formula, symmetry, method, main component V_zz of the EFG tensor at Al [×10²¹ V/m²], η_Q(Al), magnitude of C_Q(Al) [MHz], frequency of the uppermost Al NQR line [MHz]
monoclinic K₃AlSe₃, P2₁/c, r2SCAN+rVV10, 1.50, 0.69, 5.32, 1.48